hexagonal Co (10-10) deposited on tetragonal MnGa (110)
functional: r2SCAN+rVV10
W_sep: 3.25 J/m2
shortest interatomic distance across the interface: 2.32 Å
contact potential difference Φ(film) − Φ(substrate): 0.366 eV

HfZn2 on AlN(000-1)
functional: DFT (r2SCAN)
specific interfacial energy: 0.77 J/m2

cubic TaCo [#221], no spin
functional: DFT (r2SCAN)
mass density: 14.25 g/cm3
cohesive energy: 6.26 eV/atom
DOS at the Fermi level: 1.433 per eV per atom

PdCoNiAuIn6 [Pm], +3% biaxial strain in the (001) plane
functional: DFT (r2SCAN)
first-shell In bond distance (max.): 3.442 Å
lattice strain Δd/d0 of the (001) planes: -2.456 %

Zr3Ni20B6 [Fm-3m]
functional: DFT (r2SCAN)
root-mean-square displacement of Zr along one axis at 0 K: 0.034 Å
root-mean-square displacement of Ni along one axis at 0 K: 0.039 Å
root-mean-square displacement of B along one axis at 0 K: 0.059 Å

tetragonal Zr₄Nb₄SiGe₃ [#107]
functional: hybrid DFT (HSE06)
formation energy: -0.83 eV/atom

TlCoScF6 [C2/m]
functional: hybrid DFT (HSE06)
calculated minimum direct band gap: 3.86 eV
calculated Eg (with SOC): 3.56 eV

tetragonal Ba₂Sr₂As₂O [#139]
functional: r2SCAN + SOC
remark: The undoped crystal's own electrons and holes change the coefficient by 10 μV/K or more up to 10¹⁸ per cm³ at 900 K, and the second set's often at heavier doping and lower temperature too. Those values hang on the gap, and on giving electrons and holes the same relaxation time. r2SCAN usually makes a gap too narrow. HSE06 gives these bands a gap of 1.07 eV
intrinsic conductivity normalised by the relaxation time τ at 600 K: 0.0012 ×10¹⁸ per Ω m s
intrinsic conductivity normalised by the relaxation time τ at 900 K: 0.030 ×10¹⁸ per Ω m s

alpha-silver gallium oxide [#166]
functional: r2SCAN0
second-order elastic constant C33: 486 GPa
second-order elastic constant C44: 10.4 GPa
second-order elastic constant C66: 88.9 GPa

rhombohedral Sc₄MgRu₂Ga [#166]
functional: DFT (r2SCAN)
Sc 3d PDOS at EF (states/eV/Sc atom): 0.49
Ru 4d PDOS at EF (states/eV/Ru atom): 0.34
Ga 4s PDOS at EF (states/eV/Ga atom): 0.082
Ga 4p PDOS at EF (states/eV/Ga atom): 0.32

V2TaGe6 [C222]
functional: AM05
remark: doubtful: it includes the strain energy of another functional's geometry
formation energy: -0.29 eV/atom

orthorhombic CuHg₂AlTe₄ (0 1 0) surface [#31], Hg₂Te₂ termination above CuAlTe₂, from the bulk band edges
functional: hybrid DFT (HSE06)
surface electron affinity: 4.20 eV

triclinic SrCu₃SbO₅ [#1]
functional: DFT (r2SCAN)
formation energy: -1.46 eV/atom

monoclinic Mg₅Ag [#8]
functional: DFT (r2SCAN)
worst-axis ρ0λ: 13.9 ×10⁻¹⁶ Ω m²

tetragonal Sr₃HfZrO₇ [#107]
functional: MACE-MPA-0+D3(BJ) (machine-learned potential)
lowest optical phonon frequency at Γ (imaginary shown as negative): -32.88 cm-1

Ca8RhBi2 [C2/m]
functional: DFT (r2SCAN)
Ca 3d PDOS at EF (states/eV/Ca atom): 0.34
Rh 4d PDOS at EF (states/eV/Rh atom): 0.15
Bi 6s PDOS at EF (states/eV/Bi atom): 0.008
Bi 6p PDOS at EF (states/eV/Bi atom): 0.12

tetragonal CaCoRuGe₂ [#119]
functional: DFT (r2SCAN)
c-axis resistivity scaling figure of merit (ρ0λ): 11.78 10⁻¹⁶ Ω m²

Sr2LuFeO6 [Fm-3m], +2% biaxial strain in the (001) plane
functional: WC
remark: not the ground state
magnetic moment: 0.30 μB/atom

orthorhombic RbZnAuS₂ [#66]
functional: DFT (r2SCAN)
volume: 25.2 Å³ per atom

monoclinic Ni₅Pt₂Cu₂ [#12]
functional: DFT (r2SCAN)
electronic density of states N(EF) with SO coupling: 0.98 per eV per atom
atomization energy per atom with SOC: 4.59 eV/atom

Hf2Zr3In3 [P63/mcm]
functional: DFT (r2SCAN)
volume: 22.7 Å³ per atom

Ag2HgSnS2Se2 [Fmm2], +2.4% biaxial strain in the (001) plane, other dimensions held
functional: PET-OMAD-S (machine-learned potential)
remark: without LO-TO splitting
top zone-centre optical mode: 285 cm-1

PdNF [P-1], (101) surface, ending in F over Pd
functional: r2SCAN+rVV10
mean in-plane tensile surface stress: -0.8 N/m

LaAc3N4 [Cmmm]
functional: DFT (r2SCAN)
reflectance at a wavelength of 450 nm: 21 %
reflectance at a wavelength of 550 nm: 21 %
reflectance at a wavelength of 633 nm: 22 %
reflectance at a wavelength of 650 nm: 22 %

orthorhombic BaZn₂Sb₂ [#62]
functional: r2SCAN+rVV10
B/G ratio: 1.91
longitudinal wave velocity: 3.62 km s⁻¹
S-wave velocity VS: 2.01 km s⁻¹
mean sound speed: 2.24 km s⁻¹
Debye temperature θD: 221 K
glass limit of κ_lat: 0.47 W m-1 K-1

cubic CoSi (100) deposited on matlockite-type BaHBr (001)
functional: r2SCAN+rVV10 with HSE06 band edges
remark: this method failed a lab check: a barrier's change between two metals on one substrate
Ec − EF at the interface: 1.77 eV
EF − Ev at the interface: 2.31 eV

orthorhombic Tl₂Pu₂Br₇ [#65]
functional: r2SCAN+U
degree of transport spin polarisation: 100 %

B2 SmRh (110) deposited on tetragonal SrGa₄ (101)
functional: r2SCAN+rVV10
W_sep: 2.31 J/m2
shortest interatomic distance across the interface: 2.45 Å
contact potential difference Φ(film) − Φ(substrate): -1.00 eV

cubic FeRuIrGa [#216]
functional: DFT (r2SCAN)
volume: 13.4 Å³ per atom

hexagonal Sr₃Ta₆Si₄O₂₆ [#189], at 300 K
functional: DFT (r2SCAN)
phonon frequency at which cumulative κ_lat reaches 50% of the total: 131 cm-1
phonon frequency at which cumulative κ_lat reaches 90% of the total: 657 cm-1

NaAgInF6 [P42nm]
functional: DFT (r2SCAN)
formation energy relative to the convex hull: 36 meV atom⁻¹
cohesive energy: 3.63 eV/atom
mass density: 4.65 g/cm3

orthorhombic C₉H₂₀N₄ [#36]
functional: r2SCAN+rVV10
n-type DOS effective mass: 4.4 m_0
conduction-band effective DOS at room temperature: 2.3e+20 per cm³
CB1–CB2 separation: 0.00 eV
effective hole mass for density of states calculations: 25 m_0
effective density of states at the valence band edge at room temperature: 3.2e+21 per cm³
energy separation between the two highest valence bands: 0.00 eV